{"formula": "(21-30) CdS surface", "sg": "P63mc", "case": "terminated by a half-occupied layer of CdS over CdS", "xc": "r2SCAN+rVV10", "offset of occupied surface levels above the VB edge [eV]": 0.22, "half the trace of the surface stress tensor (tensile positive) [N/m]": 0.1}
{"formula": "(101) olivine-type YNaGeO4 surface", "case": "terminated by a half-occupied layer of Na over 3 O", "xc": "DFT (r2SCAN)", "offset of occupied surface levels above the VB edge [eV]": 0.45, "depth of empty surface states below the conduction band minimum [eV]": 0.35, "half the trace of the surface stress tensor (tensile positive) [N/m]": 0.2}
{"formula": "ZrO2", "sg": "P42/nmc", "case": "(100) surface, ending in ZrO2 over ZrO2", "xc": "DFT (r2SCAN)", "offset of occupied surface levels above the VB edge [eV]": 0.13, "depth of empty surface states below the conduction band minimum [eV]": 0.54, "half the trace of the surface stress tensor (tensile positive) [N/m]": 2.5}
{"formula": "(010) RbSbO2 surface", "sg": "C2/c", "case": "terminated by Rb over Sb", "xc": "DFT (r2SCAN)", "offset of occupied surface levels above the VB edge [eV]": 0.12, "half the trace of the surface stress tensor (tensile positive) [N/m]": 0.6}
{"formula": "(001) Al2KBr7 surface", "sg": "P21/c", "case": "terminated by Br (out of KBr3) over AlBr, Br, KBr2 (out of KBr3) and Br", "xc": "r2SCAN+rVV10", "offset of occupied surface levels above the VB edge [eV]": 0.13, "half the trace of the surface stress tensor (tensile positive) [N/m]": 0.1}
{"formula": "KNH2SO3", "sg": "Pbcm", "case": "(011) surface, ending in H over N, H (out of HO), O (out of HO), O, S, O and 2 K", "xc": "DFT (r2SCAN)", "offset of occupied surface levels above the VB edge [eV]": 0.12, "half the trace of the surface stress tensor (tensile positive) [N/m]": 0.1}
{"formula": "(010) gamma-Li3PS4 surface", "case": "terminated by Li2S2 over PS", "xc": "DFT (r2SCAN)", "offset of occupied surface levels above the VB edge [eV]": 0.14, "half the trace of the surface stress tensor (tensile positive) [N/m]": 0.1}
{"formula": "La3BiSe6", "sg": "Cmc21", "case": "(010) surface, ending in 3 Se over Bi", "xc": "r2SCAN+rVV10", "offset of occupied surface levels above the VB edge [eV]": 0.26, "half the trace of the surface stress tensor (tensile positive) [N/m]": 0.5}
{"formula": "(001) V2Sr2O7 surface", "sg": "P-1", "case": "terminated by O over O and SrO", "xc": "DFT (r2SCAN)", "offset of occupied surface levels above the VB edge [eV]": 0.33, "half the trace of the surface stress tensor (tensile positive) [N/m]": 0.5}
{"formula": "(100) Li2KBO3 surface", "sg": "Pnma", "case": "terminated by K over O", "xc": "DFT (r2SCAN)", "offset of occupied surface levels above the VB edge [eV]": 0.26, "depth of empty surface states below the conduction band minimum [eV]": 0.95, "half the trace of the surface stress tensor (tensile positive) [N/m]": -0.2}